DFT results

| Crystal | Symmetry | Case | Functional | Remark | Result | lab value |
|---|---|---|---|---|---|---|
| Au8In3 | C2/m | - | r²SCAN | - | energy above the convex hull 20 meV atom⁻¹; cohesive energy per atom 3.28 eV/atom; DOS at E_F 0.28 per eV per atom; γ_bare 7.3 mJ/(mol K²); ρ 15.64 g/cm^3; formation enthalpy with spin-orbit coupling -0.135 eV/atom | - |
| BaNi6Al12 | R-3m | - | r²SCAN | - | energy above the convex hull 88 meV atom⁻¹; cohesive energy per atom 4.32 eV/atom; DOS at E_F 0.24 per eV per atom; γ_bare 10.6 mJ/(mol K²); ρ 4.57 g/cm^3 | - |
| NaNiF3 | Cmcm | - | harmonic phonons (r²SCAN, with PBEsol+U's Born charges) | - | upper-to-lower edge frequency ratio of the lowest phonon band gap (r2SCAN, 1 if no gap) 1; phonon zero-point energy computed with the r2SCAN functional 49.0 meV atom⁻¹; harmonic vibrational entropy at 298 K from r2SCAN 116.5 J/(mol K); harmonic heat capacity C_V at 298 K (r2SCAN) 107.5 J/(mol K); harmonic ρc_v(298 K) from r2SCAN 3.26 MJ/(m³·K) | - |
| Sc8NiGa3 | P63mc | - | r²SCAN | - | energy above the convex hull 0.0 meV atom⁻¹; cohesive energy per atom 4.31 eV/atom; DOS at E_F 0.47 per eV per atom; γ_bare 13.2 mJ/(mol K²); ρ 4.33 g/cm^3 | - |
| Ba2PdZn2 | C2/m | - | r²SCAN | - | energy above the convex hull 30 meV atom⁻¹; cohesive energy per atom 2.61 eV/atom; DOS at E_F 0.60 per eV per atom; γ_bare 7.05 mJ/(mol K²); ρ 5.62 g/cm^3 | - |
| FeSi | Pm-3m | double counting: fixed, bands: pbesol, kelvin: 600 | PBEsol+DMFT at 600 K with a fixed double counting, paramagnetic | - | DMFT-calculated electronic gap of the paramagnet 0.0 eV; effective mass enhancement from dynamical mean-field theory 1.30; coefficient of the T-linear electronic heat capacity per formula unit in DMFT 2.0 mJ/(mol K²); largest long-lived local moment of the paramagnet along a single axis from dynamical mean-field theory 0.10 μB; largest DMFT instantaneous local moment m_inst along the spin quantisation axis 1.56 μB | FeSi (cubic, P213): Sommerfeld coefficient = 5.1 mJ/(mol K²) (linear term below 0.1 K, from defect-induced carriers); FeSi (ε, B20, P213): band gap = 0.06 eV |
| Ru2RhNi2Ga5 | R-3m | -0.5% axial strain in the [0001] direction | PBEsol+DMFT | - | Sommerfeld coefficient 10.07 mJ/(mol K²) | - |
| Sc3Au2Al | P4/mmm | - | r²SCAN | - | energy above the convex hull 39 meV atom⁻¹; cohesive energy per atom 4.48 eV/atom; DOS at E_F 0.51 per eV per atom; γ_bare 7.20 mJ/(mol K²); ρ 7.93 g/cm^3; formation enthalpy with spin-orbit coupling -0.752 eV/atom | - |
| YMg11Zn | C2/m | - | r²SCAN | - | energy above the convex hull 23 meV atom⁻¹; cohesive energy per atom 1.93 eV/atom; DOS at E_F 0.36 per eV per atom; γ_bare 10.9 mJ/(mol K²); ρ 2.39 g/cm^3 | - |
| non-crystalline In0.18Ge0.28Se0.54 | - | - | r²SCAN+rVV10 | a learned potential made the glass | phonon entropy S_ph (T = 300 K) 4.99 k_B per atom; ZPE 24.8 meV atom⁻¹ | - |
| BaNi2SnSb | P4/nmm | - | PBEsol+DMFT | - | Sommerfeld coefficient 10.100 mJ/(mol K²) | - |
| LaRh2Pd3 | Cmmm | - | r²SCAN | - | energy above the convex hull 84 meV atom⁻¹; cohesive energy per atom 4.98 eV/atom; DOS at E_F 0.85 per eV per atom; γ_bare 12.00 mJ/(mol K²); ρ 10.26 g/cm^3 | - |
| KTi3Si2O(PO4)6 | P-31c | - | r²SCAN+U | - | energy above the convex hull 7 meV atom⁻¹; DOS at E_F 0.28 per eV per atom; γ_bare 24.8 mJ/(mol K²); ρ 2.66 g/cm^3 | - |
| TlV5S8 | Cm | - | r²SCAN | - | vibrational entropy at 50 K 42 J/(mol K); vibrational entropy at 100 K 118 J/(mol K); vibrational entropy at 200 K 272 J/(mol K); vibrational entropy at 298 K 389 J/(mol K); vibrational entropy at 600 K 619 J/(mol K); vibrational entropy at 1000 K 794 J/(mol K) | - |
| Fe4Pt5Au | P4/mmm | - | r²SCAN | - | energy above the convex hull 19 meV atom⁻¹; cohesive energy per atom 5.33 eV/atom; DOS at E_F 0.63 per eV per atom; γ_bare 14.8 mJ/(mol K²); ρ 16.06 g/cm^3; formation enthalpy with spin-orbit coupling -0.264 eV/atom | - |
| HfNbPt4 | C2/m | - | r²SCAN | - | energy above the convex hull 58 meV atom⁻¹; cohesive energy per atom 6.86 eV/atom; DOS at E_F 0.29 per eV per atom; γ_bare 4.02 mJ/(mol K²); ρ 17.44 g/cm^3; formation enthalpy with spin-orbit coupling -0.916 eV/atom | - |
| sodium aluminum iodide (NaAlI4) | Pnma | - | r²SCAN+rVV10 | - | molar heat capacity at constant volume at 50 K 88.8 J/(mol K); molar heat capacity at constant volume at 100 K 117.0 J/(mol K); molar heat capacity at constant volume at 200 K 136.8 J/(mol K); molar heat capacity at constant volume at 298 K 143.4 J/(mol K); molar heat capacity at constant volume at 600 K 148.2 J/(mol K); molar heat capacity at constant volume at 1000 K 148.8 J/(mol K) | - |
| SrHf4N6 | Cmcm | - | r²SCAN, harmonic, at constant volume | - | harmonic heat capacity C_V at 298 K (r2SCAN) 212 J/(mol K) | - |
| Ca2Au5Ga4 | Fmmm | - | r²SCAN | - | energy above the convex hull 106 meV atom⁻¹; cohesive energy per atom 3.43 eV/atom; DOS at E_F 0.34 per eV per atom; γ_bare 8.8 mJ/(mol K²); ρ 9.81 g/cm^3; formation enthalpy with spin-orbit coupling -0.484 eV/atom | - |
| Zr2V3Ru | P63/mmc | - | r²SCAN | - | vibrational entropy at 50 K 9.6 J/(mol K); vibrational entropy at 100 K 47.4 J/(mol K); vibrational entropy at 200 K 123.0 J/(mol K); vibrational entropy at 298 K 176.4 J/(mol K); vibrational entropy at 600 K 277.2 J/(mol K); vibrational entropy at 1000 K 352.8 J/(mol K) | - |
| Ru3Cu4 | R3m | - | PBEsol+DMFT | - | Sommerfeld coefficient 21.588 mJ/(mol K²) | - |
| amorphous Co59B35Sc6 | - | - | r²SCAN | a learned potential made the glass | phonon entropy S_ph (T = 300 K) 2.60 k_B per atom; ZPE 59.6 meV atom⁻¹ | - |
| Ti2V2Al | C2/m | - | r²SCAN | - | energy above the convex hull 67 meV atom⁻¹; cohesive energy per atom 4.63 eV/atom; DOS at E_F 0.55 per eV per atom; γ_bare 6.45 mJ/(mol K²); ρ 4.76 g/cm^3 | - |
| Y3Pd2Al9 | Immm | - | r²SCAN | - | energy above the convex hull 26 meV atom⁻¹; cohesive energy per atom 4.44 eV/atom; DOS at E_F 0.31 per eV per atom; γ_bare 10.2 mJ/(mol K²); ρ 4.60 g/cm^3 | - |